Formula	Space group	System	Theory	Zero-phonon line for hole capture in charge state 0 [eV]	Franck–Condon shift for hole capture at charge 0 [eV]	⟨ħω⟩ (h⁺ capture, initial q = 0) [meV]	Lower bound on the HR factor for hole capture at charge 0	Classical nonradiative hole-trapping barrier (defect charge 0 before capture) [eV]
Ag₂CdGeTe₃Se	Cm	Sb_Ge defect	r2SCAN+rVV10 with HSE06 band edges	0.39	0.18	15	11.5	0.06